Calculated properties

| Compound | Space group | Method | Result |
|---|---|---|---|
| KPbScBr6 | P-31c | r²SCAN+rVV10 | DOS effective mass m_d* of the conduction band 30 m_0; CB effective density of states at 300 K 4.2e+21 cm^-3; spacing of the two lowest CBs 0.00 eV; m_h 4.7 m_0; hole DOS mass m_dh 9.9 m_0; effective density of states for holes at T = 300 K 7.8e+20 cm^-3 |
| Ba2TiVO6 | I4/mmm | r²SCAN+U | DOS effective mass m_d* of the conduction band 2.2 m_0; CB effective density of states at 300 K 8e+19 cm^-3; E(next same-spin CB) − E(lowest CB) 0.08 eV; m_h 3.4 m_0; hole DOS mass m_dh 3.9 m_0; effective density of states for holes at T = 300 K 1.9e+20 cm^-3 |
| Br5FrK4 | Immm, orthorhombic | r²SCAN+rVV10 | DOS effective mass m_d* of the conduction band 0.38 m_0; CB effective density of states at 300 K 5.9e+18 cm^-3; spacing of the two lowest CBs 1.01 eV; m_h 1.0 m_0; hole DOS mass m_dh 4.4 m_0; effective density of states for holes at T = 300 K 2.3e+20 cm^-3 |
| InK3O8V2 | P-3m1, trigonal | DFT-r2SCAN | DOS effective mass m_d* of the conduction band 12 m_0; CB effective density of states at 300 K 1.1e+21 cm^-3; spacing of the two lowest CBs 0.12 eV; m_h 3.2 m_0; hole DOS mass m_dh 11 m_0; effective density of states for holes at T = 300 K 8.6e+20 cm^-3 |
| CsH8Rb3Zn2 | P-3m1, trigonal | DFT-r2SCAN | DOS effective mass m_d* of the conduction band 0.74 m_0; CB effective density of states at 300 K 1.6e+19 cm^-3; spacing of the two lowest CBs 1.31 eV; m_h 3.6 m_0; hole DOS mass m_dh 3.6 m_0; effective density of states for holes at T = 300 K 1.7e+20 cm^-3 |
| O6PbSrTi2 | Amm2, orthorhombic | DFT-r2SCAN | DOS effective mass m_d* of the conduction band 2.9 m_0; CB effective density of states at 300 K 1.2e+20 cm^-3; spacing of the two lowest CBs 0.60 eV; m_h 0.72 m_0; hole DOS mass m_dh 0.78 m_0; effective density of states for holes at T = 300 K 1.7e+19 cm^-3 |
| C12H12Br2N8 | C2/c, monoclinic | r²SCAN+rVV10 | DOS effective mass m_d* of the conduction band 9.5 m_0; CB effective density of states at 300 K 7.4e+20 cm^-3; spacing of the two lowest CBs 0.00 eV; m_h 2.4 m_0; hole DOS mass m_dh 2.3 m_0; effective density of states for holes at T = 300 K 8.7e+19 cm^-3 |
| Au3O6Po | C2/m, monoclinic | DFT-r2SCAN | DOS effective mass m_d* of the conduction band 3.0 m_0; CB effective density of states at 300 K 1.3e+20 cm^-3; E(next same-spin CB) − E(lowest CB) 0.12 eV; m_h 0.65 m_0; hole DOS mass m_dh 3.9 m_0; effective density of states for holes at T = 300 K 1.9e+20 cm^-3 |
| BH7LiN | Pnma, orthorhombic | r²SCAN+rVV10 | DOS effective mass m_d* of the conduction band 0.77 m_0; CB effective density of states at 300 K 1.7e+19 cm^-3; spacing of the two lowest CBs 0.22 eV; m_h 4.6 m_0; hole DOS mass m_dh 7.7 m_0; effective density of states for holes at T = 300 K 5.3e+20 cm^-3 |
| Cd2NaO6Pu | R3, rhombohedral | DFT-r2SCAN | DOS effective mass m_d* of the conduction band 4.1 m_0; CB effective density of states at 300 K 2.1e+20 cm^-3; E(next same-spin CB) − E(lowest CB) 0.17 eV; energy offset to the CBM of the other spin channel 0.19 eV; m_h 2.3 m_0; hole DOS mass m_dh 3.4 m_0 |
| KO2Pt | Cmcm, orthorhombic | DFT-r2SCAN | DOS effective mass m_d* of the conduction band 25 m_0; CB effective density of states at 300 K 3.2e+21 cm^-3; E(next same-spin CB) − E(lowest CB) 0.00 eV; m_h 1.5 m_0; hole DOS mass m_dh 12 m_0; effective density of states for holes at T = 300 K 9.8e+20 cm^-3 |
| LiO5V2 | Pmn21, orthorhombic | r²SCAN+U | DOS effective mass m_d* of the conduction band 18 m_0; CB effective density of states at 300 K 1.9e+21 cm^-3; E(next same-spin CB) − E(lowest CB) 0.00 eV; m_h 7.5 m_0; hole DOS mass m_dh 11 m_0; effective density of states for holes at T = 300 K 8.9e+20 cm^-3 |
| SiS2 | Pna21 | DFT-r2SCAN | DOS effective mass m_d* of the conduction band 4.8 m_0; CB effective density of states at 300 K 2.7e+20 cm^-3; spacing of the two lowest CBs 0.00 eV; m_h 1.8 m_0; hole DOS mass m_dh 3.8 m_0; effective density of states for holes at T = 300 K 1.8e+20 cm^-3 |
| CdInLiSe3 | Cm, monoclinic | r²SCAN+rVV10 | DOS effective mass m_d* of the conduction band 0.18 m_0; CB effective density of states at 300 K 1.9e+18 cm^-3; spacing of the two lowest CBs 2.15 eV; m_h 0.79 m_0; hole DOS mass m_dh 1.5 m_0; effective density of states for holes at T = 300 K 4.4e+19 cm^-3 |
| C16H12Cl2HgN4O2 | P-1, triclinic | r²SCAN+rVV10 | DOS effective mass m_d* of the conduction band 3.1 m_0; CB effective density of states at 300 K 1.3e+20 cm^-3; spacing of the two lowest CBs 0.07 eV; m_h 5.3 m_0; hole DOS mass m_dh 5.6 m_0; effective density of states for holes at T = 300 K 3.3e+20 cm^-3 |
| C18H15ClN2O2 | P-1, triclinic | r²SCAN+rVV10 | DOS effective mass m_d* of the conduction band 7.1 m_0; CB effective density of states at 300 K 4.7e+20 cm^-3; spacing of the two lowest CBs 0.07 eV; m_h 6.8 m_0; hole DOS mass m_dh 8.2 m_0; effective density of states for holes at T = 300 K 5.9e+20 cm^-3 |
| CsF6NaPb | P312, trigonal | DFT-r2SCAN | DOS effective mass m_d* of the conduction band 1.3 m_0; CB effective density of states at 300 K 3.9e+19 cm^-3; spacing of the two lowest CBs 4.35 eV; m_h 7.7 m_0; hole DOS mass m_dh 21 m_0; effective density of states for holes at T = 300 K 2.5e+21 cm^-3 |
| I4InLi | P21/c, monoclinic | r²SCAN+rVV10 | DOS effective mass m_d* of the conduction band 2.6 m_0; CB effective density of states at 300 K 1.1e+20 cm^-3; spacing of the two lowest CBs 0.00 eV; m_h 2.3 m_0; hole DOS mass m_dh 3.2 m_0; effective density of states for holes at T = 300 K 1.4e+20 cm^-3 |
| YbAgF4 | I4/mcm | DFT-r2SCAN | DOS effective mass m_d* of the conduction band 48 m_0; CB effective density of states at 300 K 8.4e+21 cm^-3; E(next same-spin CB) − E(lowest CB) 2.46 eV; m_h 7.9 m_0; hole DOS mass m_dh 20 m_0; effective density of states for holes at T = 300 K 2.2e+21 cm^-3 |
| BaGeHfO5 | C2/c, monoclinic | DFT-r2SCAN | DOS effective mass m_d* of the conduction band 0.48 m_0; CB effective density of states at 300 K 8.2e+18 cm^-3; spacing of the two lowest CBs 1.25 eV; m_h 1.5 m_0; hole DOS mass m_dh 7.6 m_0; effective density of states for holes at T = 300 K 5.2e+20 cm^-3 |
| Cu2MgO4 | Pbcm, orthorhombic | DFT-r2SCAN | DOS effective mass m_d* of the conduction band 3.1 m_0; CB effective density of states at 300 K 1.3e+20 cm^-3; spacing of the two lowest CBs 0.28 eV; m_h 3.6 m_0; hole DOS mass m_dh 11 m_0; effective density of states for holes at T = 300 K 8.9e+20 cm^-3 |
| CaCl4K2 | Pbam, orthorhombic | r²SCAN+rVV10 | DOS effective mass m_d* of the conduction band 0.53 m_0; CB effective density of states at 300 K 9.7e+18 cm^-3; spacing of the two lowest CBs 0.42 eV; m_h 3.2 m_0; hole DOS mass m_dh 3.0 m_0; effective density of states for holes at T = 300 K 1.3e+20 cm^-3 |
| C34H26Co2N8O10 | P-1 | r²SCAN+rVV10 | DOS effective mass m_d* of the conduction band 12 m_0; CB effective density of states at 300 K 1.1e+21 cm^-3; E(next same-spin CB) − E(lowest CB) 0.08 eV; hole DOS mass m_dh 24 m_0; effective density of states for holes at T = 300 K 2.9e+21 cm^-3; energy offset ΔE to the next same-spin valence band 0.02 eV |
| Cl4La3O4Sb | Pmm2, orthorhombic | DFT-r2SCAN | DOS effective mass m_d* of the conduction band 1.5 m_0; CB effective density of states at 300 K 4.8e+19 cm^-3; spacing of the two lowest CBs 0.33 eV; m_h 2.5 m_0; hole DOS mass m_dh 2.6 m_0; effective density of states for holes at T = 300 K 1.1e+20 cm^-3 |